DFT results

At the HSE06 + spin-orbit coupling level, electrons in Ag2CuTaTe4 in P-42m shows a highest power factor over relaxation time (300 K) of 12 ×10¹⁰ W/(m K² s), a highest power factor over relaxation time (600 K) of 25 ×10¹⁰ W/(m K² s) and a highest power factor over relaxation time (900 K) of 32 ×10¹⁰ W/(m K² s).

At the DFT (PBEsol) level, Cu2InMg4 in No. 166 shows a lowest optical phonon at the zone centre (negative if imaginary) of 81.30 cm⁻¹.

According to DFT-LDA, Ir5Pt in No. 123 has a density of states within about 0.2 eV of the Fermi level of 0.970 states/eV per atom.

According to r2SCAN+rVV10, Br8Ca3Cs2 in No. 12 has a field gradient Vzz (Cs) of -6.64 ×10²¹ V/m², a field gradient's asymmetry (Cs) of 0.25, a quadrupole coupling size (Cs) of 0.551 MHz and a highest NQR line (Cs) of 0.117 MHz.

At the DFT (r2SCAN) level, PdSbTe in P213 shows a states at Fermi level with spin-orbit coupling of 0.45 per eV per atom.

At the r2SCAN+rVV10 level, AuSe3SnY in No. 62 shows an energy above hull of 93 meV/atom, a cohesive energy of 4.30 eV/atom, a density of 6.79 g/cm³ and a formation energy with spin-orbit coupling of -1.001 eV/atom.

According to r2SCAN+rVV10, copper sulphate in No. 11 has an energy above hull of 103 meV/atom, a cohesive energy of 4.26 eV/atom and a density of 3.61 g/cm³. As measured, CuSO4 (Pnma) has a cohesive energy of 2385.2 kJ/mol, or 4.1201 eV per atom (standard enthalpy of atomisation at 298 K). As measured, CuSO4 (chalcocyanite, Pnma) has a density of 3.89 g/cm³ (calculated from the cell, X-ray cell).

At the hybrid DFT (HSE06) level, CaIrO3-type aluminium oxide in No. 63 (at 4.5 GPa) shows a longest distance from Al to its first shell of neighbours of 2.025 Å and a change in volume of -2.019 %.

At the r2SCAN + spin-orbit coupling level, holes in Zn2TeSe in I-42d shows a Seebeck coefficient at 300 K (doping 1e+18 per cm³) of 461 μV/K, a Seebeck coefficient at 300 K (doping 1e+19 per cm³) of 274 μV/K, a Seebeck coefficient at 300 K (doping 1e+20 per cm³) of 120 μV/K and a Seebeck coefficient at 300 K (doping 1e+21 per cm³) of 37 μV/K.

At the DFT (r2SCAN) level, MgO4Zn3 in No. 156 (temperature: 300, grain: 20) shows a lattice thermal conductivity along c at 300 K by the Boltzmann equation in r2SCAN of 25.75 W/(m K).

At the DFT (r2SCAN) level, HfN2Ti3 in No. 164 shows an elastic constant (C11) of 381 GPa, an elastic constant (C12) of 62.6 GPa, an elastic constant (C13) of 90.0 GPa, an elastic constant (C33) of 364 GPa, an elastic constant (C44) of 47.4 GPa and an elastic constant (C14) of 41.6 GPa.

According to hybrid DFT (HSE06), CdRh2S4 in Fd-3m has a calculated least direct gap of 2.12 eV and a calculated band gap with spin-orbit coupling of 1.95 eV.

According to MACE-MPA-0 (machine-learned potential), BiIn4Sb3 in No. 215 ((001) plane strained biaxially by +4.5%, remaining dimensions unchanged) has an energy relative to the unstrained cell of 36.29 meV/atom and a mean in-plane stress, positive in tension of 3.136 GPa.

According to DFT (r2SCAN), CaH6IrNa in No. 216 has a powder d of 3.84 pm/V, a largest d with pump and harmonic polarised alike of 5.25 pm/V, a refractive index of 1.913 and a Miller ratio of 0.204 pm/V.

At the r2SCAN+rVV10 level, C7H7CuINO2 in No. 14 shows an electrons per atom (filled shells, C 2p) of 2.5, a band centre from the valence band top (filled shells, C 2p) of -6.61 eV, an electrons per atom (filled shells, O 2p) of 4.4, a band centre from the valence band top (filled shells, O 2p) of -6.06 eV, an electrons per atom (filled shells, I 5p) of 5.5 and a band centre from the valence band top (filled shells, I 5p) of -2.97 eV.

According to optB88-vdW, cadmium indate in No. 111 has a calculated band gap of 0.7 eV.

According to DFT (r2SCAN), YSc5Ni6 in Cmmm has a permittivity at 633 nm (ε1) of -1.0 and a permittivity at 633 nm (ε2) of 7.3.

At the r2SCAN and HSE06 level, Gd3O24Y13 in No. 1 shows a strongest infrared line of 356 cm-1, a strongest infrared line's intensity of 3850 km/mol, a total infrared intensity of 33544 km/mol and a highest polar longitudinal frequency of 623 cm-1.

According to hybrid DFT (HSE06), BaH8Mg2Mn in No. 164 has a calculated band gap of 2.8 eV.

According to DFT (PBEsol), AlC3Zr3 in No. 194 has a volume of 14 Å³/atom.

At the vdW-DF-cx level, PdTa in No. 123 shows a density of states within about 0.4 eV of the Fermi level of 0.708 states/eV per atom.

At the hybrid DFT (HSE06) level, the (100) surface of Y2RhSn in P21/m (5.8 Å film) shows a calculated band gap of 0.0 eV.

At the HSE06+D3 level, AlGaS6Sc2 in No. 160 shows a calculated least direct gap of 2.62 eV, a calculated band gap with spin-orbit coupling of 2.45 eV, a density of 3.10 g/cm³ and an energy above competing phases of 37 meV/atom.

According to DFT (r2SCAN), Mg2SeTe in R-3m has a hole mass (harmonic mean over directions) of 0.346 m_e and an energy relative to the P3m1 structure of 53.00 meV/atom.